Pt5ZnGa2 (Cmmm) / r²SCAN / unit cell volume: 235.0 Å³ / number of formula units Z: 2